Computed values

* monoclinic hafnia (P2_1/c), lithium interstitial defect next to an aluminum-on-hafnium substitution: hybrid DFT (HSE06) (remark: some electrons of Al_Hf–Li_i(-1) may be the host's own; shallow levels aren't counted) lowest stable q -1 e